With HSE06, we obtain for a Nb_W center in WMoTe2Se2 [P-6m2, No. 187] an acceptor ionization energy (0/-1) of 0.07 eV and a transition level ε(0/-1) measured down from the CBM of 0.98 eV.
Calculations on an O_i center in X1-La2SiO5 with DD-RSH-CAM yield a transition level ε(+2/+1) measured from the VBM of 1.46 eV, a transition level ε(+2/+1) measured down from the CBM of 6.25 eV, a transition level ε(+1/0) measured from the VBM of 2.08 eV, a donor ionization energy (+1/0) of 5.63 eV, a transition level ε(0/-2) measured from the VBM of 4.23 eV and a transition level ε(0/-2) measured down from the CBM of 3.48 eV.
With r2SCAN with HSE06 band edges, we obtain for N on O's site in M'-YTaO4 [P2/c] (site 4g at 0.27 0.44 0.99) (remark: further charges may be stable) a transition level ε(+3/+2) measured from the VBM of 1.63 eV, a transition level ε(+3/+2) measured down from the CBM of 4.04 eV, a transition level ε(+2/+1) measured from the VBM of 1.70 eV, a transition level ε(+2/+1) measured down from the CBM of 3.97 eV, a transition level ε(+1/0) measured from the VBM of 1.74 eV and a donor ionization energy (+1/0) of 3.94 eV.
Calculations on a K_Ba center in BaGa2Si2O8 [C2/c, No. 15] with HSE06 (remark: further charges may be stable) yield an acceptor ionization energy (0/-1) of 0.66 eV and a transition level ε(0/-1) measured down from the CBM of 5.33 eV.
With r2SCAN with HSE06 band edges, we obtain for a Si_N center in Ba2VN3 [Cmce, No. 64] (frac. coords [0, 0.1, 0.37], Wyckoff symbol 8f) an acceptor ionization energy (0/-1) of 1.53 eV and a transition level ε(0/-1) measured down from the CBM of 0.87 eV.
Calculations on a Pm_Y center in YOF [Pnma, No. 62] with r2SCAN with HSE06 band edges (remark: further charges may be stable; 4f levels left out) yield an acceptor ionization energy (0/-1) of 6.15 eV, a transition level ε(0/-1) measured down from the CBM of 0.51 eV, a transition level ε(-1/-3) measured from the VBM of 6.24 eV, a transition level ε(-1/-3) measured down from the CBM of 0.41 eV, a transition level ε(-3/-4) measured from the VBM of 6.38 eV and a transition level ε(-3/-4) measured down from the CBM of 0.27 eV.
With r2SCAN+rVV10 with HSE06 band edges, we obtain for Te on Pb's site in rock-salt PbTe [Fm-3m] (remark: further charges may be stable) a transition level ε(+2/+1) measured from the VBM of 0.52 eV, a transition level ε(+2/+1) measured down from the CBM of 0.62 eV, a transition level ε(+1/-2) measured from the VBM of 0.66 eV and a transition level ε(+1/-2) measured down from the CBM of 0.49 eV.
With r2SCAN, we obtain for F on O's site next to interstitial N in monoclinic HfO2 [P21/c] (remark: F_O–N_i(-2) can rearrange into a lower defect; F_O–N_i can rearrange into a lower defect; at or just beyond a band edge in HSE06) a transition level ε(-2/-4) measured from the VBM of 4.97 eV.
With HSE06, we obtain for In on Si's site in Ru2Si3 [Pbcn] (site 8d at 0.13 0.4 0.4) an acceptor ionization energy (0/-1) of 0.00 eV and a transition level ε(0/-1) measured down from the CBM of 1.09 eV.
With r2SCAN with HSE06 band edges, we obtain for a V_Se center in La2O2Se [P-3m1, No. 164] a transition level ε(+2/+1) measured from the VBM of 1.77 eV, a transition level ε(+2/+1) measured down from the CBM of 1.61 eV, a transition level ε(+1/0) measured from the VBM of 2.83 eV and a donor ionization energy (+1/0) of 0.56 eV.
With HSE06, we obtain for As vacancy in RbGe3As3 [Pnma] (site 4c at 0.12 0.25 0.42) (remark: further charges may be stable) a transition level ε(+1/0) measured from the VBM of 0.64 eV and a donor ionization energy (+1/0) of 0.58 eV.
With HSE06, we obtain for a Ge_Si center in glassy O66.67Si16.67Zr16.67 (averaged over sites) (remark: this method failed its lab check; a learned potential made the glass) an acceptor ionization energy (0/-1) of 5.09 eV, a transition level ε(0/-1) measured down from the CBM of 0.48 eV, a transition level ε(-1/-2) measured from the VBM of 3.39 eV, a transition level ε(-1/-2) measured down from the CBM of 2.18 eV, a transition level ε(0/-2) measured from the VBM of 4.24 eV and a transition level ε(0/-2) measured down from the CBM of 1.33 eV.